zirconium tritelluride (space group #11)
functional: r2SCAN+SOC
remark: The undoped crystal's own electrons and holes change the coefficient by 10 μV/K or more up to 10²¹ per cm³ at 300 K, up to 10²¹ at 600 K and up to 10²¹ at 900 K, and the second set's often at heavier doping and lower temperature too. Those values, of which some even have their sign reversed, hang on the overlap, and on giving electrons and holes the same relaxation time. r2SCAN can close a real gap. HSE06 gives these bands no gap
intrinsic thermopower along the most conductive direction at room temperature: -24 μV K⁻¹
intrinsic thermopower along the most conductive direction at 600 K: -46 μV K⁻¹
intrinsic thermopower along the most conductive direction at 900 K: -62 μV K⁻¹
thermoelectric power of the undoped crystal along its second-best conducting axis at room temperature: 9 μV K⁻¹
thermoelectric power of the undoped crystal along its second-best conducting axis at 600 K: 24 μV K⁻¹
thermoelectric power of the undoped crystal along its second-best conducting axis at 900 K: 41 μV K⁻¹

Cd2OTe (space group #122)
functional: r2SCAN+SOC
remark: The undoped crystal's own electrons and holes change the coefficient by 10 μV/K or more up to 10²⁰ per cm³ at 300 K, up to 10²⁰ at 600 K and up to 10²¹ at 900 K, and the second set's often at heavier doping and lower temperature too. Those values, of which some even have their sign reversed, hang on the gap, and on giving electrons and holes the same relaxation time. r2SCAN usually makes a gap too narrow. HSE06 gives these bands a gap of 0.41 eV
intrinsic thermopower at room temperature: -73 μV K⁻¹
intrinsic thermopower at 600 K: -68 μV K⁻¹
intrinsic thermopower at 900 K: -69 μV K⁻¹

YbMgSn (space group P-62m)
functional: r2SCAN+SOC
remark: The undoped crystal's own electrons and holes change the coefficient by 10 μV/K or more up to 10²¹ per cm³ at 300 K, up to 10²¹ at 600 K and up to 10²¹ at 900 K, and the second set's often at heavier doping and lower temperature too. Those values, of which some even have their sign reversed, hang on the overlap, and on giving electrons and holes the same relaxation time. r2SCAN can close a real gap; The holes are so heavy that they may hop rather than move in bands, which the calculation assumes
intrinsic a-axis thermopower at room temperature: -90 μV K⁻¹
intrinsic a-axis thermopower at 600 K: -114 μV K⁻¹
intrinsic a-axis thermopower at 900 K: -92 μV K⁻¹
Seebeck coefficient along c at zero doping and T = 300 K: -123 μV K⁻¹
Seebeck coefficient along c at zero doping and T = 600 K: -113 μV K⁻¹
Seebeck coefficient along c at zero doping and T = 900 K: -89 μV K⁻¹

delta′-NbN (space group P63/mmc)
functional: r2SCAN+SOC
remark: The undoped crystal's own electrons and holes change the coefficient by 10 μV/K or more up to 10²¹ per cm³ at 300 K, up to 10²¹ at 600 K and up to 10²¹ at 900 K, and the second set's often at heavier doping and lower temperature too. Those values hang on the overlap, and on giving electrons and holes the same relaxation time. r2SCAN can close a real gap. HSE06 gives these bands no gap
intrinsic thermopower at room temperature: 6 μV K⁻¹
intrinsic thermopower at 600 K: 12 μV K⁻¹
intrinsic thermopower at 900 K: 17 μV K⁻¹

SbSe (space group Imm2)
functional: r2SCAN+SOC
remark: The undoped crystal's own electrons and holes change the coefficient by 10 μV/K or more up to 10²⁰ per cm³ at 300 K, up to 10²⁰ at 600 K and up to 10²⁰ at 900 K, and the second set's often at heavier doping and lower temperature too. Those values, of which some even have their sign reversed, hang on the overlap, and on giving electrons and holes the same relaxation time. r2SCAN can close a real gap. HSE06 gives these bands a gap of 0.02 eV
intrinsic thermopower at room temperature: 37 μV K⁻¹
intrinsic thermopower at 600 K: 3 μV K⁻¹
intrinsic thermopower at 900 K: -19 μV K⁻¹

BaSrGe (barium strontium germanide) (space group #62)
functional: HSE06+SOC
Seebeck coefficient along c at zero doping and T = 300 K: -369 μV K⁻¹
Seebeck coefficient along c at zero doping and T = 600 K: -229 μV K⁻¹
Seebeck coefficient along c at zero doping and T = 900 K: -196 μV K⁻¹

Hf3PN6 (space group Cmc21)
functional: r2SCAN+SOC
remark: The undoped crystal's own electrons and holes change the coefficient by 10 μV/K or more up to 10²¹ per cm³ at 300 K, up to 10²¹ at 600 K and up to 10²¹ at 900 K, and the second set's often at heavier doping and lower temperature too. Those values, of which some even have their sign reversed, hang on the overlap, and on giving electrons and holes the same relaxation time. r2SCAN can close a real gap. HSE06 gives these bands no gap
intrinsic thermopower at room temperature: -1 μV K⁻¹
intrinsic thermopower at 600 K: -2 μV K⁻¹
intrinsic thermopower at 900 K: -3 μV K⁻¹

Sr3Al2Ge4 (strontium aluminum germanide) (space group #12)
functional: r2SCAN+SOC
remark: The undoped crystal's own electrons and holes change the coefficient by 10 μV/K or more up to 10¹⁹ per cm³ at 300 K, up to 10²⁰ at 600 K and up to 10²⁰ at 900 K, and the second set's often at heavier doping and lower temperature too. Those values, of which some even have their sign reversed, hang on the overlap, and on giving electrons and holes the same relaxation time. r2SCAN can close a real gap. HSE06 gives these bands no gap
intrinsic S at room temperature along the principal axis with the smallest σ: -46 μV K⁻¹
intrinsic S at T = 600 K along the principal axis with the smallest σ: -47 μV K⁻¹
intrinsic S at T = 900 K along the principal axis with the smallest σ: -52 μV K⁻¹